First-principles data

* chalcopyrite BeGeAs₂: HSE06+D3 ΔE_f -0.22 eV/atom
* LaYMg₂ (P4/mmm): r²SCAN ΔE_f -0.10 eV/atom
* GaAl₃N₃As (Pm): PET-OMAD-S (machine-learned potential) ΔE_f -0.71 eV/atom
* Pd₄ZnCuAl₂ (Cmmm): TM ΔE_f -0.66 eV/atom
* LaAu₂ZnPb (P4/nmm): GGA-PBEsol ΔE_f -0.48 eV/atom
* YSbS3 (P21/m): PET-OMAD-S (machine-learned potential) ΔE_f -1.21 eV/atom
* sodium tin bromide (P1): r2SCAN+rVV10 (remark: doubtful: it includes the strain energy of another functional's geometry) ΔE_f -1.36 eV/atom
* Rh2MnSi (Fm-3m): r²SCAN ΔE_f -0.74 eV/atom
* TiHfCN (R3m): PET-OMAD-S (machine-learned potential) ΔE_f -1.49 eV/atom
* In2Al3BiSb4 (R3m): HSE06+D3 ΔE_f -0.09 eV/atom
* A15 Ti₃Ir: GGA-PBE ΔE_f -0.57 eV/atom
* CaMg₅Ni₂ (Immm): r²SCAN ΔE_f -0.04 eV/atom
* Ga₃AlPSb₃ (R3m): PET-OMAD-S (machine-learned potential) ΔE_f -0.15 eV/atom
* YCr₂Si₂ (I4/mmm): SCAN (remark: doubtful: it includes the strain energy of another functional's geometry) ΔE_f -0.64 eV/atom
* BaCaCdAs₂ (Cmc2₁): rev-vdW-DF2 (remark: doubtful: it includes the strain energy of another functional's geometry) ΔE_f -1.02 eV/atom
* Tl₂NdBiS₄ (P2/m): r2SCAN+rVV10 ΔE_f -1.09 eV/atom